Computed values

Calculations on LiBGeO₄ in I4̄, no. 82 (under 3 GPa pressure) with GLLB-SC yield a theoretical band gap of 8.0 eV. With DFT (r2SCAN), we obtain for NaCaScF6 in P3 (no spin) a volume of 11 Å³ per atom.